We ran DFT-HSE06 on sulvanite-type NbCu$_3$Te$_4$ and found that its cell volume (8 atoms) is 218.3 Å³ and its volume per atom is 27.29 Å³.

When half-Heusler PtScSb (F$\bar{4}$3m, cubic) is calculated with optB88-vdW, the cell volume is 264.1 Å³ and the number of atoms in the cell is 12.

We ran DFT (LDA) on ST12 carbon and found that its cell volume is 65.52 Å³ and its number of atoms in the cell is 12.

We ran PBE+U on Zn$_3$Ni$_3$FeO$_8$ (R$\bar{3}$m, rhombohedral) and found that its cell volume (hexagonal axes) is 465.8 Å³, its number of atoms in the cell is 45 and its volume per atom is 10.35 Å³.

We ran HSE12s on Pt$_2$Co (Immm, orthorhombic) and found that its cell volume is 88.47 Å³, its number of atoms in the cell is 6 and its volume per atom is 14.75 Å³.

We ran DFT (LDA) on cesium lead chloride (R3m, rhombohedral) and found that its cell volume (hexagonal axes, 15 atoms) is 496.4 Å³ and its volume per atom is 33.09 Å³.

We ran SevenNet-0 (machine-learned potential) on platinum(II) sulfide (R3m, rhombohedral) and found that its cell volume (hexagonal axes, 18 atoms) is 328.2 Å³.

When Ga$_2$Au$_5$YCa (P4/mmm, tetragonal) is calculated with DFT-r2SCAN, the cell volume (Z = 1) is 177.5 Å³ and the volume per atom is 19.72 Å³.

When MgGaAlSeS2Te (P1) is calculated with DFT-HSE06, the cell volume is 179.6 Å³, the number of atoms in the cell is 7 and the volume per atom is 25.65 Å³.

When Ga$_2$NbTi (P4/mmm, tetragonal) is calculated with DFT-r2SCAN, the cell volume is 63.32 Å³ and the number of formula units Z is 1.

We ran MACE-MPA-0 (machine-learned potential) on ordered Co$_2$Ge$_{0.5}$Si$_{0.5}$ (P$\bar{6}$m2, hexagonal) and found that its cell volume is 67.51 Å³, its number of atoms in the cell is 6 and its volume per atom is 11.25 Å³.

We ran r²SCAN+U on CoSn$_2$V$_3$P$_6$O$_{24}$ (P1, triclinic) and found that its cell volume (36 atoms) is 456.1 Å³.

When RbC3 (P-3m1) is calculated with DFT-r2SCAN, the cell volume (8 atoms) is 161.7 Å³ and the volume per atom is 20.21 Å³.

We ran DFT-PBE on potassium phosphide (P6$_3$/mmc, hexagonal) and found that its cell volume (8 atoms) is 289.2 Å³.

When GaFeMn (Pnma, orthorhombic) is calculated with DFT-r2SCAN, the cell volume (12 atoms) is 158.4 Å³.

We ran DFT-PBEsol on CaSr$_5$ (P4/mmm, tetragonal) and found that its cell volume is 295.9 Å³ and its number of formula units Z is 1.

We ran PET-OMat-S+D3(BJ) (machine-learned potential) on Ga$_2$TeSe (P$\bar{6}$m2, hexagonal) and found that its cell volume is 217.6 Å³, its number of formula units Z is 2 and its volume per atom is 27.19 Å³.

We ran HSE06+D3 on GeAs$_2$S$_4$ (R$\bar{3}$m, rhombohedral) and found that its cell volume (hexagonal axes, 21 atoms) is 401.7 Å³.

When NiCrO$_4$·H$_2$O (C2/c, monoclinic) is calculated with r²SCAN+U, the cell volume is 378.7 Å³, the number of formula units Z is 4 and the volume per atom is 10.52 Å³.

We ran DFT-PBEsol on ZrBaN$_2$ (P4/nmm, tetragonal) and found that its cell volume is 142.3 Å³ and its number of formula units Z is 2.

We ran DFT-r2SCAN on PdCu47Ge6 (P1) and found that its cell volume (Z = 1) is 642.6 Å³.

When orthorhombic praseodymium gallate is calculated with r²SCAN+rVV10, the cell volume (20 atoms) is 231.6 Å³.

When hexagonal perovskite cesium vanadium trichloride is calculated with DFT-PBE, the cell volume (10 atoms) is 287.3 Å³.

We ran DFT-r2SCAN on AlMn$_4$Ta (F$\bar{4}$3m, cubic) and found that its cell volume is 318.2 Å³ and its number of formula units Z is 4.

When VTaTi$_2$Ge$_2$ (P$\bar{4}$m2, tetragonal) is calculated with DFT-HSE06, the cell volume (Z = 1) is 94.99 Å³.

When Ag$_2$RbCsTe$_2$ (P$\bar{3}$m1, trigonal) is calculated with DFT (LDA), the cell volume is 197.6 Å³ and the number of atoms in the cell is 6.

When RuPt2Cd (P4/mmm) is calculated with LAK, the cell volume (4 atoms) is 66.05 Å³.

When Al$_2$CoCu (Fm$\bar{3}$m, cubic) is calculated with DFT-PBEsol, the cell volume is 193.8 Å³, the number of formula units Z is 4 and the volume per atom is 12.11 Å³.

We ran DFT-r2SCAN on CaSbNO$_2$ (I4/mcm, tetragonal) and found that its cell volume (Z = 4) is 242.9 Å³.

When Ti$_2$CN (R$\bar{3}$m, rhombohedral) is calculated with r²SCAN+rVV10, the cell volume (hexagonal axes) is 116.9 Å³ and the number of formula units Z is 3.

When Ti$_4$ZrN$_5$ (R$\bar{3}$m, rhombohedral) is calculated with DFT-PBE, the cell volume (hexagonal axes) is 302.7 Å³ and the number of formula units Z is 3.

When double perovskite Cs2NaScCl6 (Fm-3m) is calculated with r²SCANh, the cell volume (Z = 4) is 1157 Å³.